Calculated properties

crystal	space group	case	method	binding energy of a single interstitial N atom [eV]	effective volume of one added nitrogen atom [Å3]	change in the cell's net magnetic moment due to a single nitrogen interstitial [μ_B]
Zr₆ZnN₄	No. 63	N interstitial (Nᵢ)	DFT (r2SCAN)	1.59	2.6	0.00